Calculations on tetragonal LaRhSi2B (#107) with r²SCAN yield a cell volume V of 160.7 Å³ and a number of formula units Z of 2.